Calculated properties

Ca2LaRu2O7 (Cmc21), (100) surface | DFT-r2SCAN (remark: on (100), O next to Ca, H to Ca and O) | DFT-r2SCAN reaction barrier for H<sub>2</sub>O dissociation from the adsorbed molecular precursor 0.04 eV | transition-state energy E<sub>TS</sub> for dissociative adsorption of H<sub>2</sub>O (r²SCAN) -1.05 eV